DFT results

Crystal & Symmetry & Functional & Result \\
\hline
MgOSr3 & Pm-3m & r2SCAN meta-GGA & conventional cell volume (5 atoms) 149.8 Å³ \\
TiCoNi2 & Amm2 & r2SCAN meta-GGA & cell volume 366.1 Å³; number of formula units Z 8; volume per atom 11.44 Å³ \\
B2BaBe2F2MgO6 & P-3 & r2SCAN meta-GGA & cell volume 139.9 Å³; number of formula units Z 1 \\
alpha-nickel monosulfide & - & DFT-LDA & unit cell volume (Z = 2) 49.98 Å³ \\
chalcopyrite-type zinc tin phosphide & - & HSEsol & unit cell volume 354.7 Å³; number of formula units Z 4; volume per atom 22.17 Å³ \\
LaFePtSi2 & I-4m2 & GGA-PBE & cell volume 172.3 Å³; number of atoms in the cell 10 \\
Bi2InLi & P4/mmm & r2SCAN+rVV10 & cell volume (4 atoms) 106.3 Å³ \\
LaPdSn2 & Cmcm & r2SCAN meta-GGA & unit cell volume (Z = 4) 406.4 Å³; volume per atom 25.40 Å³ \\